According to revTPSS, FeCo₅ (P3̄m1) has a M_tot of 11.61 μB per formula unit.
At the DFT-PBEsol level, Mg3Pt6HgGa2 (I4/mmm) shows a M_tot of 0.00 μB per formula unit.
According to DFT-HSE06, Mg₃HgS₄ (P4̄3m) has a M_tot of 0.00 μB per formula unit.
According to RPBE, Pb₂CoVO₆ (Pmm2) (remark: another spin order may be lower) has a M_tot of 4.0 μB per formula unit.
According to DFT-r2SCAN, YAu (Cmcm) has a M_tot of 0.00 μB per formula unit.
According to DFT-r2SCAN, SrCuSb2O5 (P4/mbm) has a M_tot of 0.00 μB per formula unit.
According to r²SCAN+rVV10, BiTeF (R3m) has a M_tot of 0.00 μB per formula unit.
According to DFT-r2SCAN, Rb3(O2)2F (Immm) has a M_tot of 2.0 μB per formula unit.
At the DFT-r2SCAN level, LaRhAs (I4₁md) shows a M_tot of 0.00 μB per formula unit.
According to DFT-PBEsol, La₃Ni₁₀H₁₇ (P3̄1m) has a M_tot of 0.00 μB per formula unit.
At the DFT-r2SCAN level, Ti3N2 (R-3c) shows a M_tot of 0.00 μB per formula unit.
According to DFT-r2SCAN, NdOs₂GeC (Cmcm) (remark: 4f moments left out) has a M_tot of 0.00 μB per formula unit.
According to r²SCAN+rVV10, NaBeSi₃P₅ (C2/c) has a M_tot of 0.00 μB per formula unit.
At the DFT-HSE06 level, SrTa₂O₆ (strontium metatantalate) (Pbcn) shows a M_tot of 0.00 μB per formula unit.
According to DFT (LDA), KV₄O₁₀ (Cmcm) has a M_tot of 0.00 μB per formula unit.
According to DFT-r2SCAN, Hf₂TaC₂ (C2/c) has a M_tot of 0.00 μB per formula unit.